Calculated properties

Formula; Symmetry; Functional; Result
Chevrel-type Mo6CdS8; -; DFT-r2SCAN; "plasma energy 1.74 eV; r.m.s. Fermi speed 1.86 ×10⁵ m/s; interconnect figure of merit ρλ 32.2 ×10⁻¹⁶ Ω m²; lowest plasma frequency ω_p 1.66 eV; largest principal plasma frequency 1.88 eV; product of resistivity and electron mean free path along the most favourable axis 28.3 ×10⁻¹⁶ Ω m²"
Os2PuSi2; I4/mmm, tetragonal; DFT-r2SCAN; "reflectivity for light of wavelength 450 nm 43 %; reflectivity for light of wavelength 550 nm 42 %; reflectivity for light of wavelength 633 nm 45 %; reflectivity for light of wavelength 650 nm 46 %"